Simulation summary

cobalt chromate (CoCrO₄) (Cmcm), (112) surface, terminated by O over O
functional: r²SCAN+U
moment within spheres of topmost atoms (Co): 2.50 μB

L21 AlFeCo₂(110) surface, terminated by AlFeCo2 over AlFeCo2
functional: DFT-r2SCAN
moment within spheres of topmost atoms (Fe): 3.03 μB
moment within spheres of topmost atoms (Co): 1.61 μB